{"compound": "Zn3S2Te", "space_group": "P3m1", "method": "r2SCAN", "volume of the conventional unit cell [Å³]": 134.5, "number of atoms in the cell": 6}
{"compound": "PbSi4C5", "space_group": "R3m", "method": "PBE", "cell volume V (hexagonal axes) [Å³]": 358.6, "number of formula units Z": 3, "volume per atom [Å³]": 11.95}
{"compound": "K2PdBr2Cl2", "space_group": "Cmmm", "method": "r2SCAN+rVV10", "unit cell volume (14 atoms) [Å³]": 418.2}
{"compound": "hcp Cd", "space_group": "P63/mmc", "method": "r2SCAN", "unit cell volume [Å³]": 43.52, "number of atoms in the cell": 2}
{"compound": "TiMo8", "space_group": "I4/mmm", "method": "PBEsol", "unit cell volume [Å³]": 275.5, "number of formula units Z": 2}
{"compound": "Ba3MoO6", "space_group": "C2/m", "method": "PET-OMAD-S (machine-learned potential)", "unit cell volume [Å³]": 332.6, "number of formula units Z": 2, "volume per atom [Å³]": 16.63}
{"compound": "CuIr2O5", "space_group": "Pmma", "method": "r2SCAN", "unit-cell volume [Å³]": 524.6, "number of formula units Z": 6}
{"compound": "PbCdSeTe", "space_group": "R3m", "method": "r2SCAN+rVV10+SOC", "cell volume V (hexagonal axes) [Å³]": 420.5, "number of atoms in the cell": 12}
{"compound": "antifluorite K2PtCl6", "method": "PBEsol", "unit cell volume [Å³]": 915.9, "number of atoms in the cell": 36}
{"compound": "CsRbHgO2", "space_group": "I4mm", "method": "LAK", "unit cell volume (10 atoms) [Å³]": 270.9}
{"compound": "hcp Nb", "space_group": "P63/mmc", "method": "MS-B86bl", "volume of the conventional unit cell (2 atoms) [Å³]": 36.74}
{"compound": "ZrSeTe", "space_group": "P-3m1", "method": "r2SCAN+rVV10", "unit-cell volume [Å³]": 168.7, "number of atoms in the cell": 6}
{"compound": "Y4Ir2Au", "space_group": "R-3m", "method": "r2SCAN", "volume of the conventional unit cell (hexagonal axes, 21 atoms) [Å³]": 488.7}
{"compound": "L10 NiFe", "space_group": "P4/mmm", "method": "CHGNet 0.3.0 (machine-learned potential)", "unit-cell volume [Å³]": 22.38, "number of formula units Z": 1, "volume per atom [Å³]": 11.19}
{"compound": "Ni2Be11", "space_group": "I-43m", "method": "r2SCAN", "cell volume V [Å³]": 433.7, "number of formula units Z": 4, "volume per atom [Å³]": 8.340}
{"compound": "TaWAl10", "space_group": "P312", "method": "r2SCAN", "conventional cell volume (12 atoms) [Å³]": 185.6}
{"compound": "In2SnSe4", "space_group": "Pnma", "method": "r2SCAN+rVV10", "unit cell volume (Z = 4) [Å³]": 704.5}
{"compound": "KAuS", "space_group": "Cmcm", "method": "r2SCAN", "conventional cell volume [Å³]": 331.0, "number of formula units Z": 4}
{"compound": "Tl2PbBeCl6", "space_group": "R3", "method": "r2SCAN+rVV10", "volume of the unit cell (hexagonal axes, Z = 3) [Å³]": 912.6}
{"compound": "K3NbO2SeS", "space_group": "Cm", "method": "HSE06", "unit cell volume [Å³]": 465.8, "number of atoms in the cell": 16}
{"compound": "MgNb2S4", "space_group": "Pnnm", "method": "PBEsol", "conventional cell volume [Å³]": 246.4, "number of atoms in the cell": 14}
{"compound": "TlPb2Br5", "space_group": "I4/mcm", "method": "r2SCAN+rVV10", "volume of the conventional unit cell [Å³]": 981.4, "number of formula units Z": 4}
{"compound": "In4AlGaP2Sb4", "space_group": "P1", "method": "PET-OMat-S (machine-learned potential)", "cell volume V (Z = 1) [Å³]": 367.8, "volume per atom [Å³]": 30.65}
{"compound": "B2 ZrRu", "method": "PBEsol", "conventional cell volume (Z = 1) [Å³]": 33.77, "volume per atom [Å³]": 16.88}
{"compound": "CsPd4P3", "space_group": "P4/mmm", "method": "r2SCAN", "unit-cell volume [Å³]": 163.8, "number of formula units Z": 1, "volume per atom [Å³]": 20.48}
{"compound": "SrMnCuGe2", "space_group": "P42/mmc", "method": "r2SCAN", "unit cell volume [Å³]": 194.1, "number of atoms in the cell": 10}
{"compound": "Cs2InBr4Cl", "space_group": "I4mm", "method": "r2SCAN", "volume of the conventional unit cell (16 atoms) [Å³]": 651.3, "volume per atom [Å³]": 40.70}
{"compound": "CuCrSe2", "space_group": "R3m", "method": "r2SCAN", "volume of the unit cell (hexagonal axes, Z = 12) [Å³]": 894.2}
{"compound": "Hf2P", "space_group": "I4/mcm", "method": "r2SCAN", "unit cell volume (12 atoms) [Å³]": 212.3, "volume per atom [Å³]": 17.69}
{"compound": "Cs2KSbS4", "space_group": "I-42m", "method": "r2SCAN+rVV10", "unit cell volume (16 atoms) [Å³]": 536.6}
{"compound": "LuB3C", "space_group": "Cmmm", "method": "r2SCAN", "cell volume (20 atoms) [Å³]": 212.6, "volume per atom [Å³]": 10.63}
{"compound": "Dy2Hg3", "space_group": "P21/m", "method": "r2SCAN", "cell volume V (Z = 2) [Å³]": 244.9, "volume per atom [Å³]": 24.49}